Compound	Symmetry	Method	Result
YTaN2O	Pmc21	SevenNet-0 (machine-learned potential)	unit cell volume 133.8 Å³; number of atoms in the cell 10
Mo2SiB2	I-4m2	r2SCAN	cell volume 213.6 Å³; number of formula units Z 4; volume per atom 10.68 Å³
GaMoTe2	P-1	r2SCAN+rVV10	cell volume 394.7 Å³; number of atoms in the cell 16
ZrRuP2	P6_3/mmc	r2SCAN+rVV10	unit cell volume 128.6 Å³; number of atoms in the cell 8; volume per atom 16.07 Å³
Ir3Te4	R-3m	PET-OMat-S (machine-learned potential)	cell volume V (hexagonal axes) 502.9 Å³; number of atoms in the cell 21
Cd2SnSe4	P1	r2SCAN+rVV10	unit cell volume (14 atoms) 398.6 Å³
Ta7Ru	I4/mmm	HISS	volume of the unit cell 276.9 Å³; number of formula units Z 2; volume per atom 17.31 Å³
Ba2AuSb	P4/mmm	PBEsol	cell volume V 133.6 Å³; number of formula units Z 1; volume per atom 33.39 Å³
CoIr3Ge2	P-6m2	PBEsol	cell volume 81.32 Å³; number of atoms in the cell 6
LaCu2Ga2	P4/nmm	r2SCAN+rVV10	unit cell volume (10 atoms) 180.9 Å³
LiLa2SbO6	R-3	r2SCAN	volume of the unit cell (hexagonal axes) 379.2 Å³; number of atoms in the cell 30
chalcopyrite AgGaTe2	-	LDA	cell volume (16 atoms) 464.2 Å³
Cu6InO8Cl	Fm-3m	r2SCAN	conventional cell volume (Z = 4) 753.9 Å³
RbO4Br	Pnma	HSE06	unit cell volume (Z = 4) 461.5 Å³
Cu6CdCl8	Fm-3m	PBE	volume of the conventional unit cell 1111 Å³; number of atoms in the cell 60; volume per atom 18.52 Å³
RbSb	P2_12_12_1	r2SCAN+rVV10	unit cell volume 669.6 Å³; number of atoms in the cell 16; volume per atom 41.85 Å³